Computed values

DFT-r2SCAN run on Pd7Sb16Sm8Zn (I-4m2, tetragonal) (remark: 4f moments left out) finished: net magnetic moment = 0.00 μB per formula unit